Formula & Symmetry & Theory & Result \\
\hline
Sr2Al & C2/m & r²SCAN & unit cell volume 507.2 Å³; number of formula units Z 4 \\
rock-salt germanium(II) selenide & - & GGA-PBEsol & cell volume V (8 atoms) 172.1 Å³; volume per atom 21.51 Å³ \\